Within DFT (PBEsol), Sn₇GeSi₆C₂ (Pm) is found to have a unit cell volume of 373.8 Å³, a number of formula units Z of 1 and a volume per atom of 23.37 Å³.
Within r2SCAN meta-GGA, CrCoAs₂ (P3̄m1) is found to have a unit cell volume of 60.28 Å³ and a number of formula units Z of 1.
SrGeS₂ (Pmc2₁) was studied in rev-vdW-DF2, where its unit cell volume (Z = 2) equals 185.2 Å³.
Sc₃NbO (Pm3̄m) was studied in MS-PBEl, where its unit cell volume (5 atoms) equals 88.41 Å³ and its volume per atom equals 17.68 Å³.
Within r2SCAN meta-GGA, CaAuSn (Imm2) is found to have a unit cell volume (12 atoms) of 288.0 Å³.
Sr₄Cu₄TeSSe₄ (P1̄) was studied in DFT (PBEsol), where its unit cell volume equals 345.0 Å³ and its number of formula units Z equals 1.
Within SevenNet-0 (machine-learned potential), CoPt₃Ni₃ (Cm) is found to have a unit cell volume (14 atoms) of 184.4 Å³.
Within r2SCAN meta-GGA, Ti₂TaHg₂N₂ (P3̄m1) is found to have a unit cell volume of 205.9 Å³, a number of formula units Z of 2 and a volume per atom of 14.71 Å³.
Within r2SCAN+SOC, Ga3SbN3As (P3m1) is found to have a unit cell volume (8 atoms) of 126.9 Å³ and a volume per atom of 15.86 Å³.
CaZr₄Zn₅ (P4/mmm) was studied in vdW-DF-C09, where its unit cell volume (Z = 1) equals 186.0 Å³.
Within r2SCAN+rVV10, ZnO2 (Pa-3) is found to have a unit cell volume of 114.5 Å³, a number of atoms in the cell of 12 and a volume per atom of 9.540 Å³.
Within r2SCAN meta-GGA, Cs2SiCl5I (I4mm) is found to have a unit cell volume (18 atoms) of 590.9 Å³ and a volume per atom of 32.83 Å³.
Within r2SCAN+U, Lu₂NiO₄ (P2₁/c) is found to have a unit cell volume (Z = 4) of 345.2 Å³.
Within r2SCAN meta-GGA, MoPt₉In₂ (P4/mmm) is found to have a unit cell volume (12 atoms) of 190.6 Å³.
Within DFT-LDA, TeSbBr (P3m1) is found to have a unit cell volume of 92.01 Å³, a number of formula units Z of 1 and a volume per atom of 30.67 Å³.
Within MACE-MPA-0 (machine-learned potential), Cd₆Se₅S (P6̄2m) is found to have a unit cell volume of 281.1 Å³, a number of formula units Z of 1 and a volume per atom of 23.42 Å³.